r2SCAN gives the (112) surface of UCrC2 (Pnma) an E_vac − E_F of 3.82 eV.
r2SCAN+rVV10 predicts that Rb3PaSe8 (I-42m) has a zz component of the Pa electric-field-gradient tensor in its principal axis system of -19.1 ×10²¹ V/m² and a η of the EFG at Pa of 0.00.